First-principles data

formula	symmetry	theory	remark	B/G ratio	P-wave velocity VP [km s⁻¹]	transverse wave speed cT [km s⁻¹]	vm [km s⁻¹]	Debye temperature [K]	minimum lattice contribution to the thermal conductivity [W/m-K]
K2Cd2TeO6	C2/m	r²SCAN	-	2.11	4.80	2.59	2.89	343	0.88
Zr3Rh2CuAl3	P-62m	r²SCAN	metallic, and in good metals electrons carry most of the heat	2.24	5.95	3.15	3.52	408	1.0
Y2Mo2C3	C2/m	r²SCAN	metallic, and in good metals electrons carry most of the heat	1.55	6.87	4.05	4.48	543	1.4
Ca2RuAgN	P4/mmm	r²SCAN	metallic, and in good metals electrons carry most of the heat	1.90	5.19	2.89	3.22	358	0.85
LiBa2Fe2N3	C2/c	r²SCAN	-	2.18	4.59	2.45	2.73	316	0.79
Ca2FeCoB2	P-4m2	r2SCAN+rVV10	metallic, and in good metals electrons carry most of the heat	1.53	5.46	3.22	3.57	410	0.99
Ta3AlN	Cmcm	r²SCAN	metallic, and in good metals electrons carry most of the heat	2.22	5.27	2.80	3.12	382	1.0
MgCuAs	P4/nmm	r²SCAN	-	2.23	5.02	2.66	2.97	348	0.89